DFT results

| compound | space group | system | method | remark | result |
|---|---|---|---|---|---|
| Ag$_{10}$Si$_{3}$S$_{11}$ | P$\bar{1}$, No. 2 | S-site F, 2i site at (0.28, 0.16, 0.61), under the growth conditions most favorable for the defect | r2SCAN with HSE06 band edges | - | formation energy at the VBM for charge state +1 0.02 eV; formation energy at the VBM for charge state 0 1.81 eV; formation energy at the VBM for charge state -1 3.16 eV |
| Zn$_{2}$BeO$_{3}$ | Imm2, No. 44 | Zn-site Al, growth conditions most conducive to defect formation | r2SCAN with HSE06 band edges | further charges may be stable | formation energy at the VBM for charge state +1 -2.38 eV; formation energy at the VBM for charge state 0 1.13 eV |
| chalcopyrite InAlAs$_{2}$ | - | Al-on-In antisite, growth conditions most conducive to defect formation | r2SCAN+rVV10 with HSE06 band edges | - | formation energy at the VBM for charge state 0 0.08 eV |
| Zn$_{2}$Si$_{2}$AsP$_{3}$ | C2, No. 5 | Zn-site Al, growth conditions most conducive to defect formation | r2SCAN with HSE06 band edges | further charges may be stable | formation energy at the VBM for charge state +1 -0.68 eV; formation energy at the VBM for charge state 0 1.18 eV |
| CdZnS2 | Pmc21 | S on Cd's site, in the growth that favours it most | r2SCAN with HSE06 band edges | further charges may be stable | formation energy at the VBM for charge state +2 1.14 eV; formation energy at the VBM for charge state +1 1.17 eV; formation energy at the VBM for charge state 0 1.91 eV; formation energy at the VBM for charge state -1 3.75 eV; formation energy at the VBM for charge state -2 5.56 eV |
| yttrium vanadate | Cmcm, No. 63 | interstitial H atom, growth conditions most conducive to defect formation | r2SCAN with HSE06 band edges | - | formation energy at the VBM for charge state +1 -2.47 eV; formation energy at the VBM for charge state 0 1.13 eV; formation energy at the VBM for charge state -1 6.23 eV |
| silver indium disulfide | R$\bar{3}$m, No. 166 | In-on-S antisite, growth conditions most conducive to defect formation | r2SCAN with HSE06 band edges | further charges may be stable | formation energy at the VBM for charge state +3 0.40 eV; formation energy at the VBM for charge state +2 1.21 eV; formation energy at the VBM for charge state +1 2.08 eV; formation energy at the VBM for charge state 0 2.98 eV |
| Zn$_{4}$TeSe$_{3}$ | R3m, No. 160 | Zn-site Dy, 3a position (0, 0, 0.75), optimal growth conditions for forming this defect | r2SCAN+rVV10 with HSE06 band edges | - | formation energy at the VBM for charge state +1 0.66 eV; formation energy at the VBM for charge state 0 2.15 eV; formation energy at the VBM for charge state -1 4.18 eV |
| Cu$_{2}$CdGeSe$_{3}$S | Cm, No. 8 | Cd-site In, growth conditions most conducive to defect formation | r2SCAN with HSE06 band edges | - | formation energy at the VBM for charge state +1 -0.23 eV; formation energy at the VBM for charge state 0 0.78 eV |
| CuCdGaS$_{3}$ | Cm, No. 8 | Ga-site Si, growth conditions most conducive to defect formation | r2SCAN with HSE06 band edges | - | formation energy at the VBM for charge state +1 -0.15 eV; formation energy at the VBM for charge state 0 1.24 eV; formation energy at the VBM for charge state -1 3.36 eV |
| Cs$_{2}$LiScCl$_{6}$ | R$\bar{3}$m, No. 166 | Sc-on-Li antisite, growth conditions most conducive to defect formation | r2SCAN+rVV10 with HSE06 band edges | further charges may be stable | formation energy at the VBM for charge state +2 -7.82 eV; formation energy at the VBM for charge state +1 -4.50 eV; formation energy at the VBM for charge state 0 0.09 eV |
| B1 strontium monosulfide | - | Sr-site Y, growth conditions most conducive to defect formation | r2SCAN+rVV10 with HSE06 band edges | further charges may be stable | formation energy at the VBM for charge state +1 -2.80 eV; formation energy at the VBM for charge state 0 0.59 eV |